{"compound": "Hf4Ni3", "space_group": "P6/mmm", "method": "PBEsol+DMFT", "electronic heat capacity coefficient γ [mJ/(mol K²)]": 11.991}
{"compound": "CaFe2Ge2", "space_group": "C2/m", "method": "r2SCAN meta-GGA", "energy above hull [meV/atom]": 48, "cohesive energy [eV/atom]": 4.14, "states at Fermi level [per eV per atom]": 0.35, "unenhanced Sommerfeld coefficient [mJ/(mol K²)]": 4.15, "density [g/cm³]": 5.75}
{"compound": "BaAu2SiS4", "space_group": "I222", "method": "r2SCAN+rVV10", "isochoric heat capacity (50 K) [J/(mol K)]": 72.0, "isochoric heat capacity (100 K) [J/(mol K)]": 114.4, "isochoric heat capacity (200 K) [J/(mol K)]": 160.0, "isochoric heat capacity (298 K) [J/(mol K)]": 178.4, "isochoric heat capacity (600 K) [J/(mol K)]": 193.6, "isochoric heat capacity (1000 K) [J/(mol K)]": 197.6}
{"compound": "BaSn2O3", "space_group": "Cmcm", "method": "r2SCAN meta-GGA", "isochoric heat capacity (50 K) [J/(mol K)]": 45.6, "isochoric heat capacity (100 K) [J/(mol K)]": 78.0, "isochoric heat capacity (200 K) [J/(mol K)]": 113.4, "isochoric heat capacity (298 K) [J/(mol K)]": 129.0, "isochoric heat capacity (600 K) [J/(mol K)]": 144.0, "isochoric heat capacity (1000 K) [J/(mol K)]": 147.6}
{"compound": "CoIn2", "system": "(101) film, about 8 Å thick, with Ir for the outermost Co", "method": "PBEsol+DMFT", "electronic heat capacity coefficient γ [mJ/(mol K²)]": 8.577}
{"compound": "TaMo2", "space_group": "Fd-3m", "method": "PBEsol+DMFT", "electronic heat capacity coefficient γ [mJ/(mol K²)]": 8.985}
{"compound": "Hf3AlCN", "space_group": "P-3m1", "method": "r2SCAN meta-GGA", "energy above hull [meV/atom]": 65, "cohesive energy [eV/atom]": 6.99, "states at Fermi level [per eV per atom]": 0.33, "unenhanced Sommerfeld coefficient [mJ/(mol K²)]": 4.74, "density [g/cm³]": 11.05, "formation energy with spin-orbit coupling [eV/atom]": -1.140}
{"compound": "BaCa2SbP", "space_group": "P4mm", "method": "r2SCAN+rVV10", "vibrational entropy (50 K) [J/(mol K)]": 34.5, "vibrational entropy (100 K) [J/(mol K)]": 82.5, "vibrational entropy (200 K) [J/(mol K)]": 152.0, "vibrational entropy (298 K) [J/(mol K)]": 198.0, "vibrational entropy (600 K) [J/(mol K)]": 282.5, "vibrational entropy (1000 K) [J/(mol K)]": 346.0}